2D heterostructure Mo0.5W0.5S2/WTe2 by HSE06 with r²SCAN's spin-orbit shift => calculated bandgap of the bottom layer 1.14 eV, calculated bandgap of the top layer 2.05 eV